Within r2SCAN+rVV10 shifted to the HSE06 gap, KLaMnTe3 in Cmcm is found to have a long-wavelength refractive index of 2.49, an ε_inf of 6.21, a n at 589 nm of 2.79, a Δn(λ → ∞) of 0.172, a birefringence at 589 nm of 0.306 and a direct optical absorption onset E_onset at 1 μm⁻¹ of 2.56 eV.
hexagonal Pt2B (10-10) on cubic BeS (110) was studied in r2SCAN+rVV10, where its minimum atom–atom distance between film and substrate equals 1.94 Å and its interfacial dipole shift equals 0.722 eV.
Within hybrid DFT (HSE06), ScGeNO2 in I212121 is found to have an electron band mass of 0.52 m_0.
Conduction electrons in rubidium difluorophosphate (RbPO2F2) in Pnma was studied in r2SCAN with spin–orbit coupling, where its Seebeck coefficient S at room temperature and doping concentration 1e+18 cm⁻³ equals -414 μV/K, its Seebeck coefficient S at room temperature and doping concentration 1e+19 cm⁻³ equals -223 μV/K and its Seebeck coefficient S at room temperature and doping concentration 1e+20 cm⁻³ equals -74 μV/K.
Zr2Co3Si in P63/mmc was studied in DFT (r2SCAN), where its Vzz at the Zr nucleus equals 4.54 ×10²¹ V/m², its EFG asymmetry parameter η at the Zr site equals 0.00, its size of the Zr NMR quadrupolar coupling CQ equals 19.3 MHz, its maximum zirconium nuclear quadrupole resonance (NQR) frequency equals 5.80 MHz, its Vzz at the Co nucleus equals 1.68 ×10²¹ V/m² and its EFG asymmetry parameter η at the Co site equals 0.41.
La5AlSe4 in I4/m was studied in r2SCAN+rVV10, where its perceptual lightness L* equals 64, its CIELAB red-green coordinate a* equals -2, its b* coordinate in CIELAB colour space equals 11 and its CIELAB chroma C* equals 11.
A neutral Ni interstitial in Ni2AuInSb in P3m1 (cell size N_atoms = 45) was studied in DFT (PBEsol), where its electronic DOS in a window of about ±0.4 eV centered on the Fermi energy equals 0.452 states/eV per atom.
Within r2SCAN+rVV10, Pb2OsF8 in P-1 is found to have an E above hull of 36 meV atom⁻¹, a cohesive energy of the solid of 4.29 eV/atom, a density ρ of 8.14 g/cm³ and a formation enthalpy with spin-orbit coupling of -2.238 eV/atom.
Cd2HgS3 in Cmc21 was studied in DFT (r2SCAN), where its lowest optical-branch frequency at the BZ center (negative for an imaginary mode) equals 29.87 cm^-1, its direction-averaged lattice contribution to the thermal conductivity at room temperature equals 1.767 W/(m·K) and its κl,avg (300 K, no isotope scattering) equals 1.783 W/(m·K).
S on the Zn site in MgZn2S3 in Imm2 was studied in r2SCAN with HSE06 band edges, where its ε(2−/−) − Ev equals 2.68 eV and its Ec − ε(2−/−) equals 1.01 eV.
Within r2SCAN+U, Sr2MnGaO5 in Ima2 is found to have a n(O 2p) per atom summed over filled states of 5.2 and an occupied O 2p band center relative to the valence band maximum of -2.03 eV.
Within hybrid DFT (HSE06), Sr3Co2IrO9 in C2 is found to have a computed lowest direct bandgap of 1.63 eV.
A vacant Be site in Ag2BeGeSe4 in I-4 (Δμ at the growth limit of lowest defect ΔHf) was studied in r2SCAN with HSE06 band edges (remark: further charges may be stable), where its formation energy at the VBM for charge state -2 equals 2.13 eV.
Conduction electrons in barium copper tin sulfide (BaCu2SnS4) in C2 was studied in r2SCAN with spin–orbit coupling, where its maximum S²σ/τ at room temperature equals 2.4 ×10¹⁰ W/(m K² s), its maximum S²σ/τ at 600 K equals 6.1 ×10¹⁰ W/(m K² s) and its maximum S²σ/τ at 900 K equals 10 ×10¹⁰ W/(m K² s).
Within phonons alone in r2SCAN, at 300 K, CoBeAl3 in Cmcm (spin-orbit: if heavy) is found to have a r2SCAN electron-phonon resistivity at room temperature, SOC-corrected where applicable of 14.52 μΩ cm and an electronic mean free path ℓ at room temperature from r²SCAN, with any spin–orbit coupling correction included of 13.1 nm.
Within r2SCAN with HSE06 band edges, a vacant S site in cubic indium zinc sulfide (Δμ at the growth limit of lowest defect ΔHf) (remark: further charges may be stable) is found to have a formation energy at the VBM for charge state +2 of -1.78 eV and a formation energy at the VBM for charge state 0 of 1.86 eV.
Be4B6O12Se in I-43m was studied in r2SCAN with spin–orbit coupling, where its bandgap (r2SCAN, SOC included) equals 7.65 eV.
the Al0.25Ga0.75As/GaAs(001) heterojunction with an interfacial Te_As defect (incorporated dose: 1.56x10^14 at/cm2) was studied in DFT (r2SCAN), where its segregation energy from bulk GaAs equals 0.00 eV, its segregation energy from bulk Al0.25Ga0.75As equals -0.01 eV and its partition energy in Al0.25Ga0.75As relative to GaAs equals 0.01 eV.
Fm-3m Rh(110) on F-43m AgI(110) was studied in r2SCAN+rVV10 (remark: this method failed a lab check: work of separation), where its work of separation equals 1.78 J m-2.
Within r2SCAN with HSE06 band edges, a Li dopant on a Sr site in Sr5Ga6O14 in P21/c (on the 4e position, fractional coordinates 0.16, 0.09, 0.47) (remark: further charges may be stable) is found to have a ZPL of the conduction-band-to-defect transition (initial charge state 0) of 3.41 eV, a relaxation energy E_rel (electron capture, initial charge 0) of 1.27 eV, an avg. phonon energy (e⁻ capture at q = 0) of 50 meV, a Huang–Rhys factor S (lower bound, electron capture, q = 0) of 25.4, a classical barrier for electron capture by multiphonon emission at a center of charge 0 of 0.90 eV and an Eem (radiative e⁻ capture, initial charge 0) of 2.14 eV.
Within r2SCAN+U, CsCr3F9 in P6/mmm is found to have an average QTAIM charge of Cs of 0.95 e, an average QTAIM charge of Cr of 1.96 e and an average QTAIM charge of F of -0.76 e.
Within HISS, Ca4MgTe3S2 in Imm2 is found to have an average volume per atom of 27.6 A^3/atom.
Within PET-OMat-S (machine-learned potential), HfZrAg2Sn4 in P4mm is found to have an elastic stiffness coefficient c44 of 47.45 GPa, a max. Γ phonon freq. (computed cell) of 171.3 cm^-1, a polycrystalline Poisson's ratio ν (Hill average) of 0.304, a longitudinal wave velocity of the polycrystalline aggregate of 3.859 km/s, a shear sound speed (polycrystalline) of 2.047 km/s and a Debye characteristic temperature from elastic data of 243.9 K.
Within DFT (r2SCAN), La2Pd3Al2 in Cmcm is found to have a nearest-neighbour Pd–Al distance of 2.60 Å and a nearest-neighbour La–Pd distance of 2.97 Å.